DFT results

r2SCAN gives LiNbIr6 [Fm-3m] a volume of the unit cell of 457.6 Å³ and a number of atoms in the cell of 32.